SevenNet-l3i5 (machine-learned potential) gives monoclinic As3Cd3S2Sc3Se (Cm, no. 8) a shear modulus (Hill average) of 9.65 GPa, a Young's modulus (Hill average) of 27.14 GPa, a highest zone-centre vibration of the computed cell of 283.0 cm⁻¹, an energy of mixing from CdScAsS and CdScAsSe in the R3m structure of 0.113 meV/atom, a Poisson's ratio (Hill average) of 0.406 and a longitudinal speed of sound in a polycrystal of 3.856 km/s.

r2SCANh predicts that monoclinic Ag3AuIn2O24S6 (C2/m, no. 12) has a calculated band gap of 1.72 eV.

HSE gives triclinic F4SnZn (P-1, no. 2) an electronic permittivity of 3.02, a refractive index of 1.74, a birefringence of 0.095, a reflectance below the gap of 0.073 and an electronic polarisability of 7.85 Å³ per formula unit.

r²SCAN predicts that VMo2Cr (Fm-3m) has a colour CIELAB (L*) of 83, a colour CIELAB (a*) of -3, a colour CIELAB (b*) of 3 and a colour CIELAB (C*) of 4.